1. InRhTiO5 (No. 14): r2SCAN cell volume V (32 atoms) 360.3 Å³
2. CdAl4P4Se (No. 8): r2SCAN+rVV10 cell volume V 433.6 Å³, number of formula units Z 2, volume per atom 21.68 Å³
3. NiIn2 (No. 140): r2SCAN cell volume V (12 atoms) 222.2 Å³, volume per atom 18.51 Å³
4. Hf12Sn3MoO32 (No. 5): r2SCAN volume of the conventional unit cell 1166 Å³, number of atoms in the cell 96
5. ScIn2GaO6 (R3): PBEsol unit cell volume (hexagonal axes) 350.9 Å³, number of atoms in the cell 30
6. La6InSi2 (No. 71): r2SCAN unit cell volume (Z = 4) 1134 Å³
7. rutile titania (No. 136): WC volume of the unit cell (Z = 2) 62.19 Å³, volume per atom 10.36 Å³
8. La2PtCuN (No. 123): PBEsol unit-cell volume 97.16 Å³, number of atoms in the cell 5
9. ordered ZrIBr0.5Cl0.5 (No. 1): rVV10 cell volume (12 atoms) 355.9 Å³, volume per atom 29.66 Å³
10. IrPt3Cu4As (No. 38): r2SCAN unit cell volume (18 atoms) 251.5 Å³
11. GeS2 (germanium(IV) sulfide) (No. 180): PBEsol unit cell volume 258.4 Å³, number of formula units Z 3
12. LuSF (No. 166): PBE cell volume V (hexagonal axes, 18 atoms) 337.3 Å³
13. HgMnTe2 (No. 156): LDA (remark: not the ground state) conventional cell volume (Z = 1) 122.1 Å³
14. InHf9TaO21 (No. 2): r2SCAN unit cell volume (64 atoms) 764.2 Å³
15. V3(PO4)2 (C2/m): r2SCAN cell volume V (Z = 6) 790.9 Å³
16. Zr7Mo (No. 139): EAM (force field) unit cell volume (16 atoms) 350.2 Å³
17. TaNi3 (Pmmn): r2SCAN unit cell volume 96.20 Å³, number of formula units Z 2
18. CuAg (No. 141): MACE-MPA-0 (machine-learned potential) unit cell volume (Z = 4) 121.0 Å³, volume per atom 15.13 Å³
19. NiWF6 (R-3): PBEsol unit cell volume (hexagonal axes) 311.1 Å³, number of atoms in the cell 24
20. NaB2F7 (No. 5): PBE cell volume 290.0 Å³, number of formula units Z 2
21. Zr6CAs (No. 148): SevenNet-0 (machine-learned potential) unit cell volume (hexagonal axes, Z = 3) 478.9 Å³
22. KRuHf2O6 (No. 12): PBE cell volume (20 atoms) 305.9 Å³, volume per atom 15.29 Å³
23. Ca3Y3P3Te2S (Cm): HSE06 cell volume V (24 atoms) 624.1 Å³
24. wurtzite magnesia (No. 186): rigid-ion Morse (force field) cell volume 48.24 Å³, number of formula units Z 2